Computed values

crystal & space group & theory & remark & result \\
\hline
Au₂Sb & Fm3̄m & LDA & - & cell volume 263.2 Å³; number of atoms in the cell 12 \\
Fe₃Zn & P6₃/mmc & r2SCAN & - & unit cell volume 97.68 Å³; number of atoms in the cell 8; volume per atom 12.21 Å³ \\
MnFe₃Co₁₀ & Pm & PBEsol & doubtful & unit-cell volume (Z = 1) 144.8 Å³ \\
MoRuGe & F4̄3m & r2SCAN & - & volume of the unit cell 200.3 Å³; number of atoms in the cell 12 \\
Ti₂ReNi & Fm3̄m & r2SCAN & - & unit cell volume 227.7 Å³; number of formula units Z 4 \\
TaOsGe & Pnma & r2SCAN & - & conventional cell volume 185.9 Å³; number of formula units Z 4; volume per atom 15.49 Å³ \\
Mg₃NiGa₃ & C2/m & r2SCAN & - & unit-cell volume 499.5 Å³; number of atoms in the cell 28; volume per atom 17.84 Å³ \\
chalcopyrite AgAlS₂ & - & LDA & - & cell volume 321.0 Å³; number of formula units Z 4 \\
Sr₄Ca₃Mg & P4/mmm & r2SCAN & - & cell volume V 372.9 Å³; number of formula units Z 1; volume per atom 46.61 Å³ \\
rhombohedral BaTiO3 & R3m & TPSS & - & unit-cell volume (hexagonal axes, 15 atoms) 193.1 Å³ \\
BaYIn₂ & P4/mmm & r2SCAN & - & cell volume V 128.0 Å³; number of formula units Z 1 \\
Ge₂Si₃ & C2/m & SevenNet-0 (machine-learned potential) & - & unit-cell volume 431.3 Å³; number of atoms in the cell 20 \\
Mg₃Cu₂In & P4/mmm & HSE06 & - & volume of the conventional unit cell 109.1 Å³; number of formula units Z 1; volume per atom 18.18 Å³ \\
FeCo₂InN & P4/mmm & r2SCAN & doubtful & cell volume V 57.10 Å³; number of formula units Z 1 \\
Rb2CaMgBi2 & P-4m2 & AM05+SOC & - & unit cell volume 235.6 Å³; number of formula units Z 1; volume per atom 39.27 Å³ \\
LaPt₅ & P6/mmm & PBEsol & - & conventional cell volume (6 atoms) 109.8 Å³ \\